First-principles data

Formula & Symmetry & Case & Method & Remark & Result \\
\hline
BaCo$_{2}$(PO$_{4}$)$_{2}$ & R$\bar{3}$ & evaluated at temperature T = 600 K & r2SCAN+U & - & median group velocity v$_{g}$ of the heat carriers in the most thermally resistive direction 1.9 km s⁻¹; median phonon lifetime (heat-carrying modes, minimum-κ direction) 4.8 ps \\
CaCuF$_{4}$ & I4/mcm & - & r2SCAN meta-GGA & without LO-TO splitting & highest-frequency Γ mode without LO–TO splitting 509 cm^-1 \\
BiAsTeSe$_{2}$ & R3m & electron transport & HSE06 + spin-orbit coupling & - & peak thermoelectric power factor per relaxation time at room temperature for a thermopower magnitude of 100 μV/K or more 1.5 ×10¹⁰ W/(m K² s); peak thermoelectric power factor per relaxation time at 600 K for a thermopower magnitude of 100 μV/K or more 9.2 ×10¹⁰ W/(m K² s); peak thermoelectric power factor per relaxation time at 900 K for a thermopower magnitude of 100 μV/K or more 20 ×10¹⁰ W/(m K² s) \\
SbAs3O4F4 & P1 & - & HSE06+D3(BJ) & - & calculated direct gap E$_{g}$,dir 5.465 eV \\
Ni$_{14}$GaSn & P4/mmm & - & r2SCAN meta-GGA & - & density of states at the Fermi level 1.07 per eV per atom \\
Zr$_{2}$PbC MAX phase & - & - & r2SCAN meta-GGA & metallic, and in good metals electrons carry most of the heat & bulk-to-shear modulus ratio 1.64; longitudinal sound velocity 5.03 km s⁻¹; speed of sound (transverse waves) 2.92 km s⁻¹; average elastic wave velocity v$_{m}$ 3.24 km s⁻¹; Debye temperature 364 K; minimum lattice thermal conductivity κ$_{min}$ 0.86 W/m-K \\
BiSbSe$_{2}$S$_{2}$ & Cmc2$_{1}$ & - & r2SCAN+rVV10 & - & crystallographic density D$_{x}$ 5.86 g/cm³; formation energy with respect to competing phases 15 meV per atom; cohesive energy (E$_{coh}$) 3.10 eV per atom \\
In3Ga2As5 & I-4m2 & - & WC & doubtful: it includes the strain energy of another functional's geometry & heat of formation -0.23 eV per atom \\
V2MoO8 & Cm & - & DSH & - & calculated E$_{g}$ 3.20 eV \\
BaAuAgGe2 & I-4m2 & - & PET-OMat-S (machine-learned potential) & - & modulus of rigidity (Hill average) 27.87 GPa; VRH Young's modulus 72.26 GPa; C$_{11}$ 96.68 GPa; C$_{12}$ 28.09 GPa; C$_{13}$ 49.33 GPa; C$_{33}$ 86.06 GPa \\
tetragonal CaGeN$_{2}$(110) with a rhombohedral Bi$_{4}$Se$_{3}$(0001) overlayer & - & - & r2SCAN+rVV10 & - & shortest distance across the interface 2.25 Å; interface dipole (ID) 0.875 eV \\
ZnGa$_{2}$O$_{4}$ (zinc gallate) & Imma & V$_{Zn}^{0}$ center, under zinc-rich conditions & r2SCAN meta-GGA & - & unrelaxed E$_{form}$ 6.70 eV \\